formula; space group; method; remark; result
monoclinic lead(II) metavanadate; C2/m; PBEsol+U; doubtful: it relaxed to a cell whose proportions differ from the given one's by over 8%; "cell volume V 264.1 Å³; number of formula units Z 2"
tetragonal Ta5Pd2; I4/mmm; EAM (force field); -; "cell volume V 245.3 Å³; number of formula units Z 2"
triclinic Tl4ZrS4; P-1; r²SCAN+rVV10; -; cell volume V (45 atoms) 1185 Å³
TaWCu2; Fm-3m; PET-MAD-S 1.6 (machine-learned potential); -; "cell volume V 226.0 Å³; number of atoms in the cell 16"
tetragonal CuAuZnSnSe4; I-4; PBEsol; -; cell volume V (Z = 2) 383.8 Å³
monoclinic Mo5Ag2; C2/m; PET-OMat-S (machine-learned potential); -; "cell volume V (14 atoms) 227.9 Å³; volume per atom 16.28 Å³"
MoSi2O6; C2/c; PBEsol; -; "cell volume V (Z = 4) 408.0 Å³; volume per atom 11.33 Å³"
trigonal discandium carbide; P-3m1; r2SCAN; -; "cell volume V 54.18 Å³; number of formula units Z 1"
fct CoPt; -; MACE-MPA-0 (machine-learned potential); -; cell volume V (Z = 1) 27.06 Å³
orthorhombic YMg2Pt; Cmcm; r2SCAN; -; "cell volume V (16 atoms) 348.6 Å³; volume per atom 21.79 Å³"
orthorhombic Si2Se; Cmcm; r²SCAN+rVV10; -; "cell volume V 273.8 Å³; number of atoms in the cell 12"
triclinic TaTiW8; P-1; HSE12s+SOC; -; "cell volume V 159.5 Å³; number of formula units Z 1"
RhPtSb2; P-3m1; r2SCAN; -; cell volume V (4 atoms) 79.72 Å³
trigonal Pt2SnS6; P3m1; r²SCAN+rVV10; -; "cell volume V (9 atoms) 184.0 Å³; volume per atom 20.44 Å³"
trigonal Ti6Al2O; P-3m1; PBEsol; -; "cell volume V 132.4 Å³; number of atoms in the cell 9"
rhombohedral AuNO3; R-3c; PBEsol; -; "cell volume V (hexagonal axes) 393.5 Å³; number of atoms in the cell 30"
rhombohedral In2Ga5As6Sb; R3m; PBEsol; -; "cell volume V (hexagonal axes, 42 atoms) 1055 Å³; volume per atom 25.11 Å³"
monoclinic KTa(PO4)2; C2/m; r2SCAN; -; cell volume V (24 atoms) 360.2 Å³
monoclinic GaAlB2N4; Cm; PET-MAD-S 1.6 (machine-learned potential); -; "cell volume V 130.4 Å³; number of formula units Z 2; volume per atom 8.151 Å³"
monoclinic BaCrSeS; P21/m; PBE; -; cell volume V (Z = 2) 216.2 Å³
tetragonal Ce2Mn2SiGe; P4mm; HSE06; -; "cell volume V 111.7 Å³; number of formula units Z 1"
tetragonal Tl2Al4Te9; P4/m; r²SCAN+rVV10; -; cell volume V (Z = 1) 475.5 Å³
tetragonal La2Co2Al; P4/mbm; PBE; -; "cell volume V 208.6 Å³; number of atoms in the cell 10"
CsTlI3; Pm-3m; MACE-MPA-0 (machine-learned potential); -; "cell volume V 252.1 Å³; number of formula units Z 1; volume per atom 50.41 Å³"